Ga5N3P2 (R-3m, #166) by GGA-PBEsol => lowest optical phonon at the zone centre (negative if imaginary) 57.85 cm⁻¹
Tl3Ac2UTe6 (C2/m) by r²SCAN+rVV10 => mean electron mass 0.70 electron masses